We ran DFT-r2SCAN on orthorhombic Zr₆FeS₂ (space group Pnnm, No. 58) and found that its g(EF) is 0.71 per eV per atom. We ran DFT-r2SCAN on tetragonal VNi₉Ge₂ (space group P4/mmm, No. 123) and found that its g(EF) is 0.41 per eV per atom. When tetragonal CaY₂Au₃ (space group P4/mmm, No. 123) is calculated with DFT-r2SCAN, the g(EF) is 0.59 per eV per atom. We ran DFT-r2SCAN on EuPt4Hg (space group F-43m) and found that its g(EF) is 0.87 per eV per atom. When orthorhombic MgRhCuAu (space group Pmmm, No. 47) is calculated with DFT-r2SCAN, the g(EF) is 0.57 per eV per atom. We ran DFT-r2SCAN on tetragonal MnCu₄Au₅ (space group P4/mmm, No. 123) and found that its g(EF) is 0.30 per eV per atom. When orthorhombic MgCuAl (space group Amm2, No. 38) is calculated with DFT-r2SCAN, the g(EF) is 0.25 per eV per atom. When hexagonal YNi₃AuB (space group P6/mmm, No. 191) is calculated with DFT-r2SCAN, the g(EF) is 0.45 per eV per atom. When triclinic Ag₄In₅Ga₂ (space group P-1, No. 2) is calculated with DFT-r2SCAN, the g(EF) is 0.34 per eV per atom. We ran DFT-r2SCAN on NiAuIn2 (space group P-3m1) and found that its g(EF) is 0.40 per eV per atom. We ran DFT-r2SCAN on Y2Zn16Si (space group R3m) and found that its g(EF) is 0.22 per eV per atom. We ran DFT-r2SCAN on hexagonal CaMg₂Zn₆ (space group P6/mmm, No. 191) and found that its g(EF) is 0.33 per eV per atom. When hexagonal SrPd₂Al₃ (space group P6/mmm, No. 191) is calculated with DFT-r2SCAN, the g(EF) is 0.42 per eV per atom. We ran DFT-r2SCAN on orthorhombic V₁₂CoGe₃ (space group Pmmm, No. 47) and found that its g(EF) is 1.04 per eV per atom. When orthorhombic Ti₁₁Rh₄Pd₉ (space group Cmmm, No. 65) is calculated with DFT-r2SCAN, the g(EF) is 0.63 per eV per atom. When tetragonal CuNiTeO₆ (space group P4₂nm, No. 102) is calculated with r2SCAN+U, the g(EF) is 0.069 per eV per atom.